{"formula": "intermetallic Ti₄FeIr₅", "sg": "#123", "xc": "r²SCAN", "interband ε2 (0.5 eV)": 51, "interband ε2 (0.75 eV)": 45, "interband ε2 (1 eV)": 31, "interband ε2 (1.25 eV)": 20, "interband ε2 (1.5 eV)": 17, "interband ε2 (2 eV)": 20}
{"formula": "lanthanum cobalt silver nitride La₂CoAgN", "sg": "#123", "xc": "r²SCAN", "interband ε2 (3 eV)": 7.9, "interband ε2 (5 eV)": 5.5}
{"formula": "ScCu2Ga", "sg": "P63/mmc", "xc": "r²SCAN", "interband ε2 (0.5 eV)": 58, "interband ε2 (0.75 eV)": 42, "interband ε2 (1 eV)": 23, "interband ε2 (1.25 eV)": 18, "interband ε2 (1.5 eV)": 14, "interband ε2 (2 eV)": 12}
{"formula": "intermetallic NdMg₂Ag", "sg": "#225", "xc": "r²SCAN", "interband ε2 (3 eV)": 7.4, "interband ε2 (5 eV)": 8.4}
{"formula": "Nb3Ni2", "sg": "I4/mmm", "xc": "r²SCAN", "interband ε2 (0.5 eV)": 101, "interband ε2 (0.75 eV)": 61, "interband ε2 (1 eV)": 41, "interband ε2 (1.25 eV)": 29, "interband ε2 (1.5 eV)": 26, "interband ε2 (2 eV)": 29}
{"formula": "ScRh3", "sg": "I4/mmm", "xc": "r²SCAN", "interband ε2 (0.5 eV)": 96, "interband ε2 (0.75 eV)": 105, "interband ε2 (1 eV)": 63, "interband ε2 (1.25 eV)": 54, "interband ε2 (1.5 eV)": 39, "interband ε2 (2 eV)": 27}
{"formula": "V₈CN₂", "sg": "#12", "xc": "r²SCAN", "interband ε2 (0.5 eV)": 88, "interband ε2 (0.75 eV)": 62, "interband ε2 (1 eV)": 45, "interband ε2 (1.25 eV)": 37, "interband ε2 (1.5 eV)": 27, "interband ε2 (2 eV)": 26}
{"formula": "intermetallic Cu₉Ag", "sg": "#47", "xc": "r²SCAN", "interband ε2 (3 eV)": 6.4, "interband ε2 (5 eV)": 6.5}
{"formula": "intermetallic MgIn₅", "sg": "#65", "xc": "r²SCAN", "interband ε2 (0.5 eV)": 206, "interband ε2 (0.75 eV)": 131, "interband ε2 (1 eV)": 78, "interband ε2 (1.25 eV)": 55, "interband ε2 (1.5 eV)": 30, "interband ε2 (2 eV)": 14}
{"formula": "gold tin phosphide AuSn₂P", "sg": "#160", "xc": "r²SCAN", "interband ε2 (0.5 eV)": 61, "interband ε2 (0.75 eV)": 53, "interband ε2 (1 eV)": 46, "interband ε2 (1.25 eV)": 51, "interband ε2 (1.5 eV)": 44, "interband ε2 (2 eV)": 26}
{"formula": "terbium platinum silicide TbPt₂Si", "sg": "#62", "xc": "r²SCAN", "interband ε2 (0.5 eV)": 42, "interband ε2 (0.75 eV)": 29, "interband ε2 (1 eV)": 22, "interband ε2 (1.25 eV)": 22, "interband ε2 (1.5 eV)": 21, "interband ε2 (2 eV)": 21}
{"formula": "HfV3B4", "sg": "Pmm2", "xc": "r²SCAN", "interband ε2 (3 eV)": 17, "interband ε2 (5 eV)": 11}
{"formula": "TiNiSi-type YbPdSb", "xc": "r²SCAN", "interband ε2 (3 eV)": 12, "interband ε2 (5 eV)": 7.7}
{"formula": "Sc4AuGeO", "sg": "Cmcm", "xc": "r²SCAN", "interband ε2 (3 eV)": 11, "interband ε2 (5 eV)": 6.6}
{"formula": "indium tantalum selenide InTa₂Se₄", "sg": "#44", "xc": "r²SCAN+rVV10", "interband ε2 (3 eV)": 11, "interband ε2 (5 eV)": 11}
{"formula": "intermetallic Sc₄Mg", "sg": "#87", "xc": "r²SCAN", "interband ε2 (3 eV)": 8.9, "interband ε2 (5 eV)": 3.4}